Computed values

tetragonal SrMg2Hf2O7 in #139 was studied in r2SCAN with spin–orbit coupling, where its valence-band spin splitting equals 0.00 meV, its VB spin-splitting coefficient α equals 0.00 eV Å, its spin splitting of the conduction band equals 0.00 meV and its coefficient α of the linear-in-k spin splitting in the conduction band equals 0.00 eV Å.

Within r2SCAN meta-GGA, orthorhombic SrAgSn2 in #63 is found to have a ρλ along the worst axis of 74.4 ×10⁻¹⁶ Ω m².

Within HSE06 hybrid DFT, tetragonal VCr3Al2 in #99 is found to have a theoretical VBM–CBM gap of 0.0 eV.

Within r2SCAN meta-GGA, orthorhombic CaPtAl in #62 is found to have an electronic DOS at the Fermi energy of 0.42 per eV per atom.

monoclinic Co2PdNb4Se12 in #12 was studied in r2SCAN+rVV10, where its mean Bader atomic volume of cobalt equals 11.2 Å3, its mean Bader atomic volume of palladium equals 18.6 Å3, its mean Bader atomic volume of niobium equals 13.0 Å3 and its mean Bader atomic volume of selenium equals 26.0 Å3.

Within r2SCAN meta-GGA, monoclinic K3DyY2O6 in #12 is found to have a mean atomic volume of 16 Å^3/atom.

Within r2SCAN meta-GGA, trigonal EuAl2Ge2 in #164 is found to have an electric field gradient Vzz at Eu of -0.14 ×10²¹ V/m², a ηQ(Eu) of 0.00, a magnitude of CQ(Eu) of 3.13 MHz, a highest Eu NQR frequency of 0.939 MHz, an electric field gradient Vzz at Al of -0.04 ×10²¹ V/m² and a ηQ(Al) of 0.00.

Within r2SCAN meta-GGA, tetragonal Ba3Sc2F12 in #127 is found to have a vibrational Helmholtz free energy at 50 K of 45 meV atom⁻¹, a vibrational Helmholtz free energy at 100 K of 43 meV atom⁻¹, a vibrational Helmholtz free energy at 200 K of 29 meV atom⁻¹, a vibrational Helmholtz free energy at 298 K of 6 meV atom⁻¹, a vibrational Helmholtz free energy at 600 K of -104 meV atom⁻¹ and a vibrational Helmholtz free energy at 1000 K of -309 meV atom⁻¹.

tetragonal BaAuF4 in #140 was studied in r2SCAN meta-GGA, where its Pugh's ratio B/G equals 3.88, its longitudinal speed of sound equals 3.49 km s⁻¹, its transverse sound velocity equals 1.53 km s⁻¹, its average sound speed v_avg equals 1.72 km s⁻¹, its Debye temperature equals 195 K and its κL,min equals 0.53 W m-1 K-1.

Within r2SCAN meta-GGA, orthorhombic Sr6Ag5Zn in #65 is found to have an ε2^inter(0.5 eV) of 22, an ε2^inter(0.75 eV) of 8.9, an ε2^inter(1 eV) of 5.9, an ε2^inter(1.25 eV) of 4.1, an ε2^inter(1.5 eV) of 4.1 and an ε2^inter(2 eV) of 6.4.

Within r2SCAN meta-GGA, tetragonal HfZrZn2 in #123 is found to have a ρλ along the worst axis of 50.7 ×10⁻¹⁶ Ω m².

Within r2SCAN+rVV10, amorphous silicon aluminum titanium zirconium oxide (Al/(Si+Al+Ti+Zr) = 0.18, Ti/(Si+Al+Ti+Zr) = 0.11, Zr/(Si+Al+Ti+Zr) = 0.06) (remark: a learned potential made the glass) is found to have a density of 2.64 g/cm³.